Task: estimate the r²SCAN+rVV10 result for LiCrTe2 (space group P-3m1).
Answer: electron band mass 1.03 m0